DFT results

Task: estimate the r2SCAN shifted to the HSE06 gap result for CePH (space group P63/mmc, no. 194).
Answer: calculated blueshift of the absorption onset from the bandgap 0.03 eV, photon energy hν at the 10 per micron onset of direct absorption 1.16 eV, coefficient of direct absorption for 589 nm light 50 per μm and maximum theoretical PV efficiency for a 0.5-micrometer-thick absorber (direct absorption only) 26.9 %

Q: What does DFT (r2SCAN) give for BaRh2P2 (space group I4/mmm, no. 139)?
A: The S33 at 0 K is 10.8 1/TPa.

Task: estimate the DFT (r2SCAN) result for Ta2Mo3 (space group P4/mmm, no. 123).
Answer: plasma frequency 7.21 eV, root mean square (RMS) electron velocity on the Fermi surface 8.33 ×10⁵ m/s, product of resistivity and mean free path 8.38 ×10⁻¹⁶ Ω m², lowest Drude plasma frequency 6.74 eV, plasma frequency along the direction where it is highest 7.43 eV and ρλ along the most favorable axis 7.85 ×10⁻¹⁶ Ω m²

Q: What does DFT (r2SCAN) give for La4NiSb (space group P21/m)?
A: The plasma frequency is 1.24 eV, the root mean square (RMS) electron velocity on the Fermi surface is 1.55 ×10⁵ m/s, the product of resistivity and mean free path is 53.4 ×10⁻¹⁶ Ω m², the lowest Drude plasma frequency is 0.85 eV, the plasma frequency along the direction where it is highest is 1.45 eV and the ρλ along the most favorable axis is 41.3 ×10⁻¹⁶ Ω m².

Task: estimate the r2SCAN+rVV10 with HSE06 band edges result for nitrogen on the sulfur site (N_{S}) in ZrS3 (space group P21/m, no. 11) (Wyckoff position 2e at (0.63, 0.25, 0.83)).
Answer: no. of unpaired electrons for defect charge +2 1, no. of unpaired electrons for defect charge +1 0.00, no. of unpaired electrons for defect charge 0 1 and no. of unpaired electrons for defect charge -1 0.00

Q: What does r2SCAN with HSE06 band edges give for lanthanum on the strontium site (La_{Sr}) in tetragonal Sr2MgMoO6 (remark: further charges may be stable; Its formation energy is below zero at every Fermi level, so either the crystal takes up this defect in bulk, or a competing phase that would limit it isn't listed)?
A: The ε(+1/0) − Ev is 3.02 eV and the donor ionization energy (+1/0) is 0.52 eV.

Q: What does r2SCAN+rVV10 give for Fr5HF4 (space group I4/m)?
A: The Vzz(H) is 0.013 ×10²¹ V/m², the ηQ(H) is 0.00, the magnitude of CQ(H) is 0.0009 MHz, the highest-frequency H NQR line is 0.0007 MHz, the Vzz(F) is -0.181 ×10²¹ V/m² and the ηQ(F) is 0.07.

Task: estimate the r2SCAN+U result for WO2 (space group P42/mnm, no. 136).
Answer: avg. Bader charge (W) 2.52 e and avg. Bader charge (O) -1.26 e

Q: What does r2SCAN+rVV10 give for K4ZnP2S8 (space group P-1, no. 2)?
A: The VB1–VB2 splitting is 0.08 eV.

Q: What does r2SCAN+rVV10 give for Cs3Sc2CrTe6 (space group C2/m, no. 12)?
A: The calculated energy gap is 0.80 eV.

Q: What does rev-vdW-DF2 give for CdSnSSe (space group P63mc, no. 186)?
A: The median photon energy hν for optical transitions is 3.323 eV.

Q: What does r2SCAN+rVV10 give for amorphous Si-La-O-N (cation ratio Si:La = 76:24, N/(N+O) = 0.48) (remark: a learned potential made the glass; this method failed its lab check; its conductivities tend to be low)?
A: The thermal conductivity at 600 K from Allen-Feldman theory is 0.951 W/(m K).

Task: estimate the hybrid DFT (HSE06) result for Cu2P (space group Fm-3m, no. 225).
Answer: bulk modulus B0 118 GPa

Task: estimate the DFT (r2SCAN) result for Cd3BeS4 (space group I-42m).
Answer: specific heat capacity at constant volume cV (T = 298 K) 0.373 kJ/(kg K)

Task: estimate the DFT (r2SCAN) result for Ca3ZnIn3Ge2 (space group P-62m, no. 189).
Answer: unscreened Drude plasma energy 3.40 eV, energy of the lowest plasmon mode 12.52 eV, solar absorptance at zero transmittance 41 %, visible transmittance T_vis at a film thickness of 10 nm 15 %, width of the hyperbolic region 0.00 eV and average imaginary part of the interband relative permittivity (800–2500 nm) 27

Task: estimate the DFT (r2SCAN) result for Zr5Si3P (space group P63/mcm).
Answer: DOS at EF 0.38 per eV per atom

Task: estimate the DFT-LDA result for CaAg2S2 (space group P-3m1) (at 5 GPa).
Answer: calculated energy gap 0.72 eV

Q: What does DFT (r2SCAN) give for a neutral vacancy on the phosphorus sublattice (V_{P}) in chalcopyrite ZnSiP2 (space group I-42d, no. 122) (at the P-rich extreme)?
A: The formation energy is 3.41 eV.

Task: estimate the DFT (r2SCAN) result for NiCu (space group Amm2) (on the lattice of RhCu).
Answer: calculated energy gap 0.00 eV

Q: What does r2SCAN+rVV10 give for I41/amd YSi2(103) on P4/mmm CoPt(001)?
A: The ideal work of separation is 4.04 J/m², the shortest interatomic distance across the interface is 2.34 Å and the work function difference (YSi2 minus CoPt) is -0.94 eV.

Q: What does DFT (r2SCAN) give for GdYCu2O2Te2 (space group P4mm)?
A: The electron effective mass mn* (density of states) is 4.4 m0, the effective density of states in the conduction band at 300 K is 2.3e+20 cm⁻³, the energy of the next same-spin conduction band above the lowest conduction band is 0.00 eV, the effective hole mass is 0.54 m0, the hole DOS mass mdh is 2.9 m0 and the Nv at 300 K is 1.2e+20 cm⁻³.

Task: estimate the DFT (r2SCAN) result for a defect pair of yttrium on the aluminum site and boron on the aluminum site (Y_{Al}–B_{Al}) in w-AlN.
Answer: minimum computed energy of the pair at 4.37 Å relative to the pair at its shortest separation (total charge 0) 0.46 eV

Q: What does r2SCAN+rVV10 give for AmI3 (space group R-3)?
A: The local magnetic moment on Am is 6.12 Bohr magnetons and the local magnetic moment on I is -0.11 Bohr magnetons.

Task: estimate the hybrid DFT (HSE06) result for orthorhombic KCdF3 (space group Pnma, no. 62).
Answer: electronic dielectric constant 2.16, refractive index 1.47, birefringence Δn 0.001, R (below Eg) 0.036 and clamped-ion polarisability 5.37 Å³ per formula unit
Experimentally, KCdF3 (Pnma) has a refractive index of 1.46 (at 589 nm).